1. MoS3TeW in P3m1, point defect V_Te^{0} (site 2 of 2), 36-atom cell: HSE calculated HOMO-LUMO gap 0.075 eV
2. hexagonal BaO3Ti, point defect Fe_Ti (site 2 of 2), 1 in 6: HSE calculated HOMO-LUMO gap 0.000 eV, total magnetic moment per cell 4 μ_B, largest local spin magnetic moment μ_spin 3.738 μ_B
3. Hf3SSe5 in P3m1: DFT-LDA calculated HOMO-LUMO gap 0.187 eV
4. As2Ga2InSb in Imm2, point defect Si_Ga, under -1% of biaxial strain in the (001) plane (on the ordered crystal's own axes), 25% Si: GGA-PBEsol calculated HOMO-LUMO gap 0.000 eV
5. CIn2S in P3m1, point defect V_In^{0} (4-fold site), 36-atom cell: GGA-PBEsol (remark: doubtful: the moment doesn't fit the electron count, so bands are partly filled on this k-mesh) calculated HOMO-LUMO gap 0.000 eV
6. AsCa2H in P4/mmm, point defect P_As, 1 in 8: HSEsol calculated HOMO-LUMO gap 0.108 eV
7. AsIn2P in R3m, point defect Ge_In (next to 1 As and 3 P), 1 in 14: PBE+D3(BJ) calculated HOMO-LUMO gap 0.000 eV
8. CdHg2Te3 in P3m1, point defect I_Te (next to 4 Hg), 1 in 12: DFT-LDA calculated HOMO-LUMO gap 0.000 eV
9. CdO in Fm-3m, neutral Cd vacancy, 32-atom cell: GGA-PBE calculated HOMO-LUMO gap 0.000 eV
10. LaAlSi in I41md, neutral Si-on-Al antisite, 30-atom cell: GGA-PBEsol calculated HOMO-LUMO gap 0.000 eV
11. SiSn in P3m1, point defect V_Sn^{0} (site 1 of 3), 24-atom cell: r2SCANh (remark: doubtful: the moment doesn't fit the electron count, so bands are partly filled on this k-mesh) calculated HOMO-LUMO gap 0.000 eV, total magnetic moment per cell 1 μ_B, largest local spin magnetic moment μ_spin 0.187 μ_B
12. Ga6As5Sb in R3, neutral As interstitial, 24-atom cell: AM05 calculated HOMO-LUMO gap 0.000 eV
13. In2Ga2AlAs5 in Cm, Hg substituting for In (site 1 of 2), 1 in 6: GGA-PBEsol calculated HOMO-LUMO gap 0.000 eV